Simulation summary

1. Ba0.5Sr0.5Hf0.5Ge0.5O3/La0.5Bi0.5Al0.25Sc0.75O3 heterojunction, pseudomorphic on KNbO3(001): a dielectric-dependent hybrid with spin–orbit coupling (remark: this method failed a lab check: barrier for electrons) CBO (La0.5Bi0.5Al0.25Sc0.75O3 − Ba0.5Sr0.5Hf0.5Ge0.5O3) -1.620 eV
2. InxGa1−xSb (x = 0.4375)/In0.75Al0.25As0.4375Sb0.5625 heterojunction, pseudomorphic on GaSb(001): HSE06 with spin–orbit coupling CBO (In0.75Al0.25As0.4375Sb0.5625 − In0.4375Ga0.5625Sb) -0.190 eV, VBO (In0.4375Ga0.5625Sb − In0.75Al0.25As0.4375Sb0.5625) 0.362 eV, theoretical bandgap of In0.4375Ga0.5625Sb 0.326 eV, theoretical bandgap of In0.75Al0.25As0.4375Sb0.5625 0.497 eV
3. InxAl1−xAs (x = 0.6875)/InAs1−xPx (x = 0.6875) heterojunction, pseudomorphic on InP(001): HSE06 with spin–orbit coupling CBO (InAs0.3125P0.6875 − In0.6875Al0.3125As) -0.117 eV, VBO (In0.6875Al0.3125As − InAs0.3125P0.6875) 0.134 eV, theoretical bandgap of In0.6875Al0.3125As 1.003 eV, theoretical bandgap of InAs0.3125P0.6875 1.020 eV
4. β-AlInxGa1−xO3 (x = 0.5)/β-Ga2O3 heterojunction, pseudomorphic on β-Ga2O3(001): a dielectric-dependent hybrid with spin–orbit coupling CBO (β-Ga2O3 − β-AlIn0.5Ga0.5O3) -0.167 eV, theoretical bandgap of β-AlIn0.5Ga0.5O3 5.14 eV, theoretical bandgap of β-Ga2O3 5.04 eV
5. β-AlInxGa1−xO3 (x = 0.25)/β-AlGaO3 heterojunction, pseudomorphic on β-AlIn0.25Ga0.75O3(−201): a dielectric-dependent hybrid with spin–orbit coupling CBO (β-AlGaO3 − β-AlIn0.25Ga0.75O3) 0.176 eV, theoretical bandgap of β-AlIn0.25Ga0.75O3 5.77 eV, theoretical bandgap of β-AlGaO3 6.12 eV
6. AlxGa1−xSb (x = 0.4375)/AlSb heterojunction, pseudomorphic on GaSb(001): HSE06 with spin–orbit coupling CBO (AlSb − Al0.4375Ga0.5625Sb) 0.081 eV, VBO (Al0.4375Ga0.5625Sb − AlSb) 0.255 eV, theoretical bandgap of Al0.4375Ga0.5625Sb 1.120 eV, theoretical bandgap of AlSb 1.456 eV
7. In0.1875Al0.8125As0.6875P0.3125/InP heterojunction, pseudomorphic on InP(001): HSE06 with spin–orbit coupling CBO (InP − In0.1875Al0.8125As0.6875P0.3125) -0.310 eV, VBO (In0.1875Al0.8125As0.6875P0.3125 − InP) 0.0609 eV, theoretical bandgap of In0.1875Al0.8125As0.6875P0.3125 1.63 eV, theoretical bandgap of InP 1.38 eV
8. GaAs/GaAs0.6875Sb0.3125 on GaAs(001): HSE06 with spin–orbit coupling CBO (GaAs0.6875Sb0.3125 − GaAs) 0.078 eV, VBO (GaAs − GaAs0.6875Sb0.3125) -0.474 eV, theoretical bandgap of GaAs 1.304 eV, theoretical bandgap of GaAs0.6875Sb0.3125 0.909 eV
9. InxGa1−xAs (x = 0.9375)/InAs1−xPx (x = 0.375) heterojunction, pseudomorphic on InAs(001): HSE06 with spin–orbit coupling CBO (InAs0.625P0.375 − In0.9375Ga0.0625As) 0.173 eV, VBO (In0.9375Ga0.0625As − InAs0.625P0.375) 0.108 eV, theoretical bandgap of In0.9375Ga0.0625As 0.277 eV, theoretical bandgap of InAs0.625P0.375 0.558 eV
10. In0.4375Al0.125Ga0.4375P/GaAs heterojunction, pseudomorphic on GaAs(001): HSE06 with spin–orbit coupling CBO (GaAs − In0.4375Al0.125Ga0.4375P) -0.303 eV, VBO (In0.4375Al0.125Ga0.4375P − GaAs) -0.522 eV, theoretical bandgap of In0.4375Al0.125Ga0.4375P 2.13 eV, theoretical bandgap of GaAs 1.30 eV
11. Al0.125Ga0.875As0.5625Sb0.4375/InxAl1−xAs (x = 0.4375) heterojunction, pseudomorphic on InP(001): HSE06 with spin–orbit coupling CBO (In0.4375Al0.5625As − Al0.125Ga0.875As0.5625Sb0.4375) 0.0654 eV, VBO (Al0.125Ga0.875As0.5625Sb0.4375 − In0.4375Al0.5625As) 0.619 eV, theoretical bandgap of Al0.125Ga0.875As0.5625Sb0.4375 0.843 eV, theoretical bandgap of In0.4375Al0.5625As 1.53 eV
12. In0.25Al0.1875Ga0.5625As/AlAs1−xSbx (x = 0.125) heterojunction, pseudomorphic on InP(001): HSE06 with spin–orbit coupling CBO (AlAs0.875Sb0.125 − In0.25Al0.1875Ga0.5625As) 0.386 eV, VBO (In0.25Al0.1875Ga0.5625As − AlAs0.875Sb0.125) 0.234 eV, theoretical bandgap of In0.25Al0.1875Ga0.5625As 0.917 eV, theoretical bandgap of AlAs0.875Sb0.125 1.537 eV